ordered Ga0.5Al0.5P (R3m, rhombohedral), gallium vacancy by r²SCAN with HSE06 band edges (remark: further charges may be stable) => full width at half maximum of the emission band at room temperature for hole capture at charge -2 0.24 eV
Mg2GeO4 (Cmc21) by rigid-ion Morse (force field) => lowest q = 0 optical phonon frequency ν_opt (minus sign if imaginary) 58.04 cm⁻¹
Ta5N6 (P63/mcm, hexagonal), at 300 K by r2SCAN => cubic force at classical thermal amplitudes (% of harmonic) 12, percent of heat-carrying phonon scattering due to four-phonon processes 12, wave-like tunneling share of κL in percent 3
Cu2As/6H-SiC(000-1) metal-semiconductor junction by r²SCAN with HSE06 band edges (remark: this method failed its lab check) => n-SBH 1.42 eV, p-SBH 1.49 eV
Zr2Pt2Au (P4/mbm) by r2SCAN => absorption cross section per particle volume (C_abs/V) for a small sphere immersed in water, 400 to 700 nm 14 μm²/μm³, absorption cross section per particle volume (C_abs/V) for a small sphere immersed in water, 700 to 1350 nm 6.3 μm²/μm³
Ta4C3P (10-10) (P63/mmc, hexagonal) by r²SCAN+rVV10 => workfunction 4.0 eV
CaPt2In7 (105) (I4/mmm, tetragonal) by r2SCAN => workfunction 3.9 eV
Na2USnS4 (P2/m, monoclinic) by HSE06 => computed band gap Eg 1.8 eV
Ta7W (Cmmm, orthorhombic), +1% uniaxial strain along [100] by PET-MAD-S 1.6 (machine-learned potential) => volume per atom 18 Å³/atom
NbNiAs (Pnma, orthorhombic) by r²SCAN with spin–orbit coupling (remark: The undoped crystal's own electrons and holes change the coefficient by 10 μV/K or more up to 10²¹ per cm³ at 300 K, up to 10²¹ at 600 K and up to 10²¹ at 900 K, and the second set's often at heavier doping and lower temperature too. Those values, of which some even have their sign reversed, hang on the overlap, and on giving electrons and holes the same relaxation time. r2SCAN can close a real gap. HSE06 gives these bands no gap) => undoped electrical conductivity over relaxation time along the c axis at room temperature 83 ×10¹⁸ per Ω m s, undoped electrical conductivity over relaxation time along the c axis at 600 K 97 ×10¹⁸ per Ω m s, undoped electrical conductivity over relaxation time along the c axis at 900 K 110 ×10¹⁸ per Ω m s
Gd2RuB6 (Pbam), (010) surface, ending in B over B by r2SCAN => workfunction 4.6 eV
Ta2N (P-31m), +1.5% biaxial strain in the (0001) plane, other dimensions held by HSE06 => computed band gap Eg 0.0 eV [experiment: unstrained Ta2N (phase not stated): band gap 0 eV (metallic, no gap)]
Cd/AlGaAs2(110) metal-semiconductor junction by r²SCAN with HSE06 band edges (remark: this method failed a lab check: a barrier's change between two contacts on one III–V crystal; this method failed a lab check: a barrier's change between two nitrides or other such compounds on Si or Ge) => n-SBH 1.19 eV, p-SBH 0.55 eV
WGe2 (Pnma, orthorhombic) by r2SCAN => mean linear thermal expansivity at 100 K 4.4 ppm/K, mean linear thermal expansivity at 200 K 6.7 ppm/K, mean linear thermal expansivity at room temperature 7.3 ppm/K, mean linear thermal expansivity at 400 K 7.5 ppm/K, mean linear thermal expansivity at 500 K 7.7 ppm/K, mean linear thermal expansivity at 700 K 7.8 ppm/K
WPt9In2 (P4/mmm) by r2SCAN => EFG tensor eigenvalue Vzz for In 1.55 ×10²¹ V/m², asymmetry parameter η of the In EFG tensor 0.00, In quadrupolar coupling constant CQ (absolute value) 28.9 MHz, highest nuclear quadrupole resonance frequency of indium 4.82 MHz
tetragonal rutile SnO2, interstitial silicon by r²SCAN with HSE06 band edges (remark: further charges may be stable) => N_unpaired (q = +4) 0.00, N_unpaired (q = +3) 1
Ba3Fe3O8 (Amm2, orthorhombic) by r²SCAN+U => magnetic polarization J 0.23 T, spin polarization at the Fermi level 100 %
TmSc2In3Se6 (C2/m) by r²SCAN+rVV10 (remark: 4f levels left out) => E above hull 39 meV atom⁻¹, mass density 5.80 g/cm³
BaAuSn2 (Cmcm) by r2SCAN => free-carrier plasma energy without interband screening 3.92 eV, minimum Drude plasma frequency over polarization directions 2.34 eV, lowest volume plasmon energy Ep 10.84 eV, solar absorptance at zero transmittance 48 %, T_lum (film thickness 10 nm) 22 %, spectral width of the hyperbolic regime 0.11 eV
w-AlN, complex formed by zirconium on the aluminum site and the nitrogen vacancy by r2SCAN (remark: Zr_Al–v_N(+4) may not be converged; at or just beyond a band edge in HSE06) => (+4/+3) transition level above the valence band -0.66 eV
Ca2Pt3AgGa4 (P-4m2, tetragonal) by r2SCAN (remark: metallic, and in good metals electrons carry most of the heat) => K/G 5.52, longitudinal sound velocity vL 3.72 km/s, transverse acoustic velocity 1.42 km/s, vm 1.61 km/s, Debye temperature θD 179 K, amorphous limit of the lattice thermal conductivity 0.51 W/(m K)
Pt2Ga2Bi (I4/mmm, tetragonal) by r2SCAN => Bi quadrupolar coupling constant CQ (absolute value) 51.9 MHz, highest nuclear quadrupole resonance frequency of bismuth 8.65 MHz
NaMn2H2Si3BO11 (P-1) by r²SCAN+U => magnetic moment per atom 0.5 μ_B/atom
marokite-type Mn3O4 by r²SCAN+U => F_vib(50 K) 63 meV atom⁻¹, F_vib(100 K) 62 meV atom⁻¹, F_vib(200 K) 53 meV atom⁻¹, F_vib(298 K) 37 meV atom⁻¹, F_vib(600 K) -49 meV atom⁻¹, F_vib(1000 K) -219 meV atom⁻¹
P-3m1 Ge2Sb2Te5(0001) on P-3m1 La2O2Se(0001) by r²SCAN+rVV10 with HSE06 band edges => barrier height for holes going from Ge2Sb2Te5 to La2O2Se 0.49 eV, barrier height for electrons going from La2O2Se to Ge2Sb2Te5 -2.44 eV
Nb2PS10 (P21212), Nb vacancy, site 4c at 0.21 0.75 0.43 by HSE06 (remark: further charges may be stable) => (0/-1) acceptor level above the valence band 0.82 eV, (0/-1) acceptor level below the conduction band 1.54 eV, (-1/-2) double acceptor level above the valence band 1.79 eV, (-1/-2) double acceptor level below the conduction band 0.57 eV
Sc3Ni2In3 (P-62m, hexagonal) by r2SCAN => formation enthalpy -0.5 eV per atom
CuAlSnSe4 (I-4, tetragonal), at 600 K by r²SCAN+rVV10 => median MFP of heat-carrying phonons 45 nm, median vg (heat carriers) 2.0 km/s, κ-weighted median phonon relaxation time 21 ps
Lu3TaO7 (C2221, orthorhombic), no spin by r²SCANh => computed band gap Eg 4.8 eV
Mn2FeSi (P4/mmm, tetragonal) by PBEsol => C12 150.2 GPa, C13 202.0 GPa, C33 346.2 GPa, C44 189.9 GPa, maximum local spin moment 2.025 μ_B, Poisson's ratio (Voigt–Reuss–Hill average) 0.290
YAgSTe (P21, monoclinic) by r2SCAN => harmonic mean of the directional hole effective masses 0.481 m_e, VRH shear modulus G 26.24 GPa, aggregate Young's modulus Y (VRH) 68.13 GPa, Poisson's ratio (Voigt–Reuss–Hill average) 0.298, polycrystalline longitudinal sound velocity 3.985 km/s, polycrystalline transverse sound velocity 2.136 km/s
BiGaAsO6 (P-31c) by r2SCAN (remark: metallic, and in good metals electrons carry most of the heat) => K/G 1.90, longitudinal sound velocity vL 6.26 km/s, transverse acoustic velocity 3.48 km/s, vm 3.88 km/s, Debye temperature θD 513 K, amorphous limit of the lattice thermal conductivity 1.5 W/(m K)